Ru2CoV (space group P4/mmm) was studied in r2SCAN with spin–orbit coupling, where its orbital moments (spins along b, Co) equals 0.065 μB and its orbital moments (spins along a, Co) equals 0.063 μB.
Within r2SCAN with spin–orbit coupling, NiCo2Zr (space group Cmcm) is found to have an orbital moments (spins along b, Zr) of -0.003 μB, an orbital moments (spins along b, Co) of 0.064 μB and an orbital moments (spins along c, Co) of 0.057 μB.
Within r2SCAN with spin–orbit coupling, FeMnCr2 (space group Pmmm) is found to have an orbital moments (spins along c, Fe) of -0.024 μB and an orbital moments (spins along a, Fe) of -0.020 μB.
TiZrSe3 (space group C2/m) was studied in r2SCAN with spin–orbit coupling, where its orbital moments (spins along b, Ti) equals -0.020 μB.
Within r2SCAN with spin–orbit coupling, CuHgSe2O6 (space group P2_1/c) is found to have an orbital moments (spins along [3 0 −4], Cu) of 0.026 μB and an orbital moments (spins along [1 0 0.80], Cu) of 0.050 μB.
Within r2SCAN with spin–orbit coupling, Sr2FeIr2 (space group Immm) is found to have an orbital moments (spins along c, Fe) of 0.084 μB.
AgCoLa2N (space group P4/mmm) was studied in r2SCAN with spin–orbit coupling, where its orbital moments (spins along a, Co) equals 0.067 μB and its orbital moments (spins along a, N) equals 0.002 μB.
VTaC2 (space group R-3m) was studied in r2SCAN with spin–orbit coupling, where its orbital moments (spins along a, Ta) equals -0.003 μB, its orbital moments (spins along a, V) equals 0.002 μB, its orbital moments (spins along [0.50 1 0.14], Ta) equals 0.000 μB and its orbital moments (spins along [0.50 1 0.14], V) equals -0.002 μB.
Cr3CuO8 (space group C2/m) was studied in r2SCAN with spin–orbit coupling, where its orbital moments (spins along [1 0 0.69], Cu) equals 0.004 μB and its orbital moments (spins along [−0.39 0 1], Cu) equals 0.010 μB.
K3Na3VBr8 (space group R-3m) was studied in r2SCAN with spin–orbit coupling, where its orbital moments (spins along c, V) equals -0.009 μB and its orbital moments (spins along a, V) equals -0.009 μB.
Pd9Cr2V (space group P4/mmm) was studied in r2SCAN with spin–orbit coupling, where its orbital moments (spins along c, V) equals -0.007 μB.
Within r2SCAN with spin–orbit coupling, VNi2AgSe4 (space group P-42m) is found to have an orbital moments (spins along c, Ni) of 0.070 μB, an orbital moments (spins along c, V) of 0.002 μB, an orbital moments (spins along a, Ni) of 0.053 μB and an orbital moments (spins along a, V) of -0.010 μB.
Within r2SCAN with spin–orbit coupling, Cr2Ra2CsF11 (space group I4/mmm) is found to have an orbital moments (spins along c, Cr) of -0.025 μB and an orbital moments (spins along a, Cr) of -0.025 μB.
Within r2SCAN with spin–orbit coupling, MnLi2Br6 (space group P-31m) is found to have an orbital moments (spins along c, Mn) of 0.043 μB and an orbital moments (spins along [1 −1 0], Mn) of 0.048 μB.
Within r2SCAN with spin–orbit coupling, Co2Fe8Ge (space group C2/m) is found to have an orbital moments (spins along b, Co) of 0.075 μB.
PtRhFeMg (space group F-43m) was studied in r2SCAN with spin–orbit coupling, where its orbital moments (spins along a, Fe) equals 0.040 μB, its orbital moments (spins along a, Rh) equals 0.025 μB and its orbital moments (spins along a, Pt) equals 0.080 μB.
CrY2N3 (space group Immm) was studied in r2SCAN with spin–orbit coupling, where its orbital moments (spins along a, Cr) equals -0.014 μB and its orbital moments (spins along c, Cr) equals -0.017 μB.
Within r2SCAN with spin–orbit coupling, VBe2RbF8 (space group R-3) is found to have an orbital moments (spins along c, V) of -0.026 μB and an orbital moments (spins along a, V) of -0.038 μB.
CoLa2Se (space group Cmcm) was studied in r2SCAN with spin–orbit coupling, where its orbital moments (spins along a, Co) equals 0.071 μB and its orbital moments (spins along c, Co) equals 0.073 μB.
Within r2SCAN with spin–orbit coupling, Ru2Y (space group Fd-3m) is found to have an orbital moments (spins along a, Ru) of 0.021 μB.
Within r2SCAN with spin–orbit coupling, CuCoLa2 (space group P4/mmm) is found to have an orbital moments (spins along c, La) of -0.007 μB, an orbital moments (spins along c, Co) of 0.061 μB and an orbital moments (spins along a, Co) of 0.061 μB.
Within r2SCAN with spin–orbit coupling, Cr4InCuSe8 (space group F-43m) is found to have an orbital moments (spins along a, Cu) of 0.006 μB and an orbital moments (spins along a, Cr) of -0.005 μB.
Within r2SCAN with spin–orbit coupling, Zn4Co2Sc (space group I4/mmm) is found to have an orbital moments (spins along [110], Co) of 0.081 μB.
Within r2SCAN with spin–orbit coupling, PdRhCo4 (space group F-43m) is found to have an orbital moments (spins along a, Co) of 0.066 μB, an orbital moments (spins along a, Rh) of 0.059 μB and an orbital moments (spins along a, Pd) of 0.024 μB.